Calculated properties

Ba2RhAg [P2_1/m] | r²SCAN | mean Bader charge (Ba): 1.09 e | mean Bader charge (Rh): -1.36 e | mean Bader charge (Ag): -0.82 e
BaCuSi2P3 [P2_1/m], As_P center, Wyckoff 4f, x = 0.38, y = 0.55, z = 0.25, most favourable chemical potentials for this defect | r2SCAN with HSE06 band edges | formation energy with Fermi level in mid gap: 0.08 eV
Ti2Mo2Se5Te3 [P3m1], +1% biaxial strain in the (0001) plane | r2SCAN+rVV10 | lattice constant a: 3.513 Å | lattice constant c: 26.63 Å | density: 6.215 g/cm³ | mean distance to the nearest neighbour: 2.604 Å | shortest distance from Mo to its first shell of neighbours: 2.564 Å | longest distance from Mo to its first shell of neighbours: 2.727 Å
RhPt6Zn [P4/mmm] | r²SCAN | interband ε2 (3 eV): 14 | interband ε2 (5 eV): 5.0
Rb3Pr2HoTe6 [C2/m] | r2SCAN+rVV10 (remark: 4f levels left out) | energy above hull: 4 meV/atom | density: 5.29 g/cm³
BeAl2GeN4 [I-4] | r²SCAN (remark: without LO-TO splitting) | highest zone-center phonon: 771 cm⁻¹
LiLa2OsO6 [P2_1/c], 189Os Mössbauer spectrum | r²SCAN | isomer shift against a source of ¹⁸⁹Ir (Os): -0.22 mm/s
CuIn5Te8 [C2] | r2SCAN+rVV10 shifted to the HSE06 gap | calculated onset above band gap: 0.56 eV | onset of direct absorption at 10 per μm: 1.99 eV | direct absorption at 589 nm: 15 per μm | efficiency of an ideal solar cell 0.5 μm thick by direct absorption: 23.4 %
C26H32N4NiO4P2S4 [P-1] | r2SCAN+rVV10 | electrons per atom (filled shells, S 3p): 4.6 | band centre from the valence band top (filled shells, S 3p): -2.26 eV
Sc3Pt3Zn2 [P6_3/mcm] | r²SCAN | field gradient Vzz (Sc): 2.92 ×10²¹ V/m² | field gradient's asymmetry (Sc): 0.43 | quadrupole coupling size (Sc): 15.5 MHz | highest NQR line (Sc): 3.26 MHz | field gradient Vzz (Zn): 0.00 ×10²¹ V/m²
rock-salt MgO (100)/TiO2 (100) [P4_2/mnm] | r2SCAN+rVV10 with dielectric-dependent hybrid r2SCAN band edges (remark: this method missed its lab check) | valence offset (film less substrate): -1.66 eV | conduction offset (film less substrate): 3.70 eV
Ba2Au4SnBi3 [P-4m2] | r2SCAN+rVV10 | unscreened plasma energy of free electrons: 3.44 eV | least unscreened plasma energy over polarisations: 2.24 eV | lowest plasmon: 10.82 eV | plasmonic quality −ε1/ε2 at 633 nm: 0.08 | sunlight absorbed by an opaque piece: 43 % | daylight through a 10 nm film: 27 %
BaAgIn2Pb [I4mm] | r²SCAN | states at the Fermi level: 0.26 per eV per atom
ZrVAg [P4/nmm] | r²SCAN | mean Bader charge (Zr): 0.78 e | mean Bader charge (V): -0.28 e | mean Bader charge (Ag): -0.50 e
GdAgS2 [P41212] | r²SCAN | elastic constant (C11): 108 GPa | elastic constant (C12): 73.9 GPa | elastic constant (C13): 29.9 GPa | elastic constant (C33): 52.0 GPa | elastic constant (C44): 17.9 GPa | elastic constant (C66): 47.9 GPa
ordered In2Se0.5S2.5 [Pmmn] | r2SCAN+rVV10 (remark: has imaginary modes; without LO-TO splitting) | highest zone-center phonon: 386 cm⁻¹